Calculated properties

Task: estimate the SevenNet-0 (machine-learned potential) result for cubic Ba2BiTaO6 in Fm-3m.
Answer: cell volume 656.7 Å³ and number of formula units Z 4

Task: estimate the PBE result for rock-salt ZrN in Fm-3m.
Answer: unit-cell volume (8 atoms) 96.93 Å³

Task: estimate the r2SCAN+D3(BJ) result for WMoSSe3 in P21/m.
Answer: unit-cell volume 239.0 Å³ and number of atoms in the cell 12

Q: What does r²SCAN give for KPd2P3O12 in R-3, no. 148?
A: The unit cell volume (hexagonal axes) is 1309 Å³, the number of atoms in the cell is 108 and the volume per atom is 12.12 Å³.

Task: estimate the PBEsol result for fluorite-type lanthanum dihydride in Fm-3m, no. 225.
Answer: unit cell volume 174.9 Å³ and number of atoms in the cell 12

Task: estimate the PBEsol result for Zn2K in Fd-3m, no. 227.
Answer: volume of the unit cell (24 atoms) 537.7 Å³

Q: What does r2SCAN+rVV10 give for Ti2Zr2LaBa3N8 in P4mm, no. 99?
A: The cell volume V (Z = 1) is 261.0 Å³ and the volume per atom is 16.31 Å³.

Q: What does N12 give for Al4W3VNb4 in P2/m, no. 10?
A: The conventional cell volume (Z = 1) is 193.1 Å³.